DFT results

Task: estimate the r2SCAN+rVV10 result for Cmcm ZrSi2(010) on Pm-3m RuAl(100), fit 3.
Answer: interfacial work of separation 6.46 J m⁻², shortest distance across the interface 2.29 angstrom and Φ(ZrSi2) − Φ(RuAl) 0.357 eV

Q: What does DFT-HSE06 give for hexagonal Ce2HTe2F (P-6m2)?
A: The calculated VBM–CBM gap is 2.11 eV.

Q: What does r2SCAN+U+rVV10 give for rhombohedral MnIn6Cl8 (R-3)?
A: The CBM effective mass is 1.60 mₑ.

Task: estimate the DFT-r2SCAN result for La5TaN6 (C2/m).
Answer: elastic stiffness constant C44 75.6 GPa, elastic stiffness constant C55 81.0 GPa, elastic stiffness constant C66 67.9 GPa, elastic stiffness constant C15 6.7 GPa, elastic stiffness constant C25 -7.3 GPa and elastic stiffness constant C35 0.6 GPa

Q: What does DFT-r2SCAN give for monoclinic K2Ba(NO2)4 (C2/m)?
A: The effective hole mass along a direction 8° from the a axis is 2.0 mₑ and the valence-band hole effective mass at an angle of 8° to the reciprocal axis c* is 3.1 mₑ.

Q: What does DFT (LDA) give for monoclinic Pd5S5O3 (Cm)?
A: The N(E) within ~0.4 eV of E_F is 0.480 states/eV per atom.

Task: estimate the r2SCAN+rVV10 with HSE06 band edges result for P-3m1 HfS2(0001) on C2/m In2Si2O7(010).
Answer: E_v(HfS2) - E_v(In2Si2O7) 0.28 eV and E_c(HfS2) - E_c(In2Si2O7) -2.65 eV

Task: estimate the DFT-r2SCAN result for V5S8 (C2/m).
Answer: total magnetic moment per atom 0.00 μ_B/atom

Q: What does DFT-r2SCAN give for tetragonal Rh4TiAl5 (P4/mmm)?
A: The ab-plane electron-phonon resistivity at 300 K is 15.49 μΩ cm, the phonon-induced electrical resistivity in the c direction at 300 K is 17.52 μΩ cm, the electron-phonon coupling constant λ is 0.197 and the conduction-electron mean free path at 300 K is 17.86 nm.

Task: estimate the DFT-r2SCAN result for orthorhombic Rb2Li3GaS4 (Ibam).
Answer: CBM effective mass 0.45 mₑ

Q: What does DFT-r2SCAN give for In5Pb3 (P4/mmm)?
A: The atomic volume is 28.2 A^3/atom.

Task: estimate the DFT-r2SCAN result for orthorhombic LaV3O9 (C2221) (remark: signs depend on the cell's orientation).
Answer: optical-phonon contribution to the Pockels tensor element r41 1.75 pm/V, optical-phonon contribution to the Pockels tensor element r52 1.51 pm/V and optical-phonon contribution to the Pockels tensor element r63 1.26 pm/V

Q: What does DFT-r2SCAN give for orthorhombic La2GeS5 (Pbam)?
A: The plasma frequency ω_p is 0.58 eV, the rms electron group velocity at E_F is 2.59 ×10⁵ m/s, the product of resistivity and mean free path is 410 ×10⁻¹⁶ Ω m², the minimum plasma frequency is 0.42 eV, the largest principal plasma frequency is 0.72 eV and the resistivity scaling figure of merit ρλ for the best axis is 257 ×10⁻¹⁶ Ω m².

Q: What does DFT-r2SCAN give for Ba5Pd2Sb (I4/mcm)?
A: The N(E_F) including spin-orbit coupling is 0.81 per eV per atom.

Q: What does DFT-r2SCAN give for the orthorhombic CuAsTe(100) surface (Pnma)?
A: The workfunction is 4.44 eV.

Task: estimate the vdW-DF-cx result for orthorhombic BiTaO4.
Answer: formation energy -2.31 eV/atom

Q: What does DFT-r2SCAN give for the rhombohedral Ag6SbF12(10-11) surface (R-3) (AgF termination above Ag)?
A: The workfunction is 6.34 eV.

Q: What does DD-RSH-CAM give for As on Hf's site in HfO2 (Pca21)?
A: The (-1/+1) transition level above the valence band is 3.24 eV and the (-1/+1) transition level below the conduction band is 3.95 eV.

Q: What does DFT-r2SCAN give for monoclinic La2Mg3Ni2Al (Cm)?
A: The number of 5d electrons per lanthanum atom in filled states is 2.7, the barycentre of the filled part of the La 5d band referenced to the Fermi energy is -1.94 eV, the number of 4f electrons per lanthanum atom in filled states is 0.2, the barycentre of the filled part of the La 4f band referenced to the Fermi energy is -1.35 eV, the number of 3d electrons per nickel atom in filled states is 9.0 and the barycentre of the filled part of the Ni 3d band referenced to the Fermi energy is -1.83 eV.

Q: What does r2SCAN+rVV10 give for tetragonal PtCOCl2 (P42/m) (remark: elastically unstable)?
A: The elastic stiffness constant C16 is 0.5 GPa.

Q: What does DFT-r2SCAN give for orthorhombic TmCoSn (Pnma) (remark: metallic, and in good metals electrons carry most of the heat)?
A: The B/G is 1.55, the P-wave velocity V_P is 3.97 km/s, the transverse sound velocity is 2.33 km/s, the mean acoustic wave velocity is 2.59 km/s, the Debye temperature (Θ_D) is 283 K and the glass limit of κ_lat is 0.65 W m-1 K-1.

Task: estimate the r2SCAN+rVV10 shifted to the HSE06 gap result for monoclinic FrRbCu2Te2 (Cm).
Answer: n at 589 nm along the indicatrix axis 33° from the crystallographic c axis 2.23, refractive index along the b axis at 589 nm 2.77 and n (λ = 589 nm, E at 46° to a) 2.82

Task: estimate the DFT-r2SCAN result for tin-119 Mössbauer spectra of orthorhombic Sr2MgSnO5 (Cmc21).
Answer: isomer shift at Sn nuclei (CaSnO3 or SnO2 standard) 0.33 mm/s, Mössbauer quadrupole splitting of tin -1.07 mm/s, electric field gradient (EFG) V_zz at tin nuclei 11.4 ×10²¹ V/m² and EFG asymmetry parameter η at the Sn site 0.94

Q: What does r2SCAN + SOC give for NaSrP (P-62m)?
A: The conductivity-to-relaxation-time ratio (undoped, a direction, 900 K) is 3.7e-05 ×10¹⁸ per Ω m s and the intrinsic c-axis conductivity per unit relaxation time (σ_c/τ) at T = 900 K is 0.00021 ×10¹⁸ per Ω m s.

Task: estimate the r2SCAN+D3(BJ) result for rhombohedral MnF6 (R-3).
Answer: lattice parameter a 4.718 angstrom, lattice parameter c 13.02 angstrom, calculated density 3.352 g/cm3 and mean NN distance 1.726 angstrom

Q: What does rVV10 give for tetragonal KBH4?
A: The calculated smallest valence-to-conduction band separation at the same k-point is 5.87 eV.

Task: estimate the PET-MAD-S 1.6 (machine-learned potential) result for rhombohedral Cu6SnWSe7S (R3m).
Answer: atomic volume 21.9 A^3/atom

Q: What does DFT-PBEsol give for hexagonal BaCuSn (P-6m2)?
A: The electron-phonon resistivity at 300 K is 40.4 μΩ cm.

Task: estimate the DFT-HSE06 result for orthorhombic CsCuPdF5 (Imma).
Answer: calculated VBM–CBM gap 2.62 eV

Task: estimate the r2SCAN with HSE06 band edges result for a substitutional fluorine impurity at the oxygen site in orthorhombic MgSn2O5 (Cmcm) (Wyckoff site 8f, x = 0, y = 0.05, z = 0.12, optimal growth conditions for forming this defect).
Answer: E_form (E_F at midgap) -0.65 eV

Q: What does DFT-HSE06 give for Hf2ZrNi4Bi2Sb2 (I-42m)?
A: The calculated VBM–CBM gap is 0.81 eV.

Task: estimate the r2SCAN+rVV10 shifted to the HSE06 gap result for monoclinic C16H13N3S2 (P21).
Answer: refractive index n (λ → ∞) 1.90, high-frequency relative permittivity 3.59, refractive index n (λ = 589 nm) 1.96, optical birefringence (λ → ∞) 0.396, Δn(589 nm) 0.455 and Abbe number V_d 19